Computed values

## Ta2NbSi6 (C222, no. 21)
DFT-PBEsol results
conventional cell volume: 258.1 Å³
number of formula units Z: 2

## In2V2O7 (Pnma, no. 62)
r2SCAN+U results
cell volume (44 atoms): 479.2 Å³
volume per atom: 10.89 Å³

## Sc4Ni2In3Si (Pm)
DFT-r2SCAN results
unit cell volume: 189.2 Å³
number of atoms in the cell: 10

## V7Fe (I4/mmm, no. 139)
DFT-r2SCAN results
unit cell volume: 205.3 Å³
number of atoms in the cell: 16

## RbLuS2 (R-3m, no. 166)
PET-OMAD-S (machine-learned potential) results
conventional cell volume (hexagonal axes, Z = 3): 305.1 Å³

## Ba4Ti3Se10 (I4/mmm, no. 139)
DFT-PBEsol results
conventional cell volume: 887.1 Å³
number of atoms in the cell: 34

## Pd2PtCu (Cmmm, no. 65)
DFT-PBEsol results
cell volume: 111.7 Å³
number of formula units Z: 2
volume per atom: 13.96 Å³

## BaSiF6 (R-3m)
r2SCAN+rVV10 results
cell volume V (hexagonal axes): 307.2 Å³
number of atoms in the cell: 24
volume per atom: 12.80 Å³

## Na2H11PO8 (Pmn21, no. 31)
PET-OMat-S+D3(BJ) (machine-learned potential) results
volume of the conventional unit cell: 414.5 Å³
number of atoms in the cell: 44
volume per atom: 9.421 Å³

## AlPt2 (I4/mmm)
MACE-MPA-0 (machine-learned potential) results
cell volume V (Z = 2): 89.28 Å³
volume per atom: 14.88 Å³

## CsNa2InCl6 (R3, no. 146)
DFT-PBEsol results
unit cell volume (hexagonal axes): 850.7 Å³
number of formula units Z: 3
volume per atom: 28.36 Å³

## MnP-type PdGe
PET-OMAD-S (machine-learned potential) results
volume of the unit cell: 126.5 Å³
number of formula units Z: 4
volume per atom: 15.81 Å³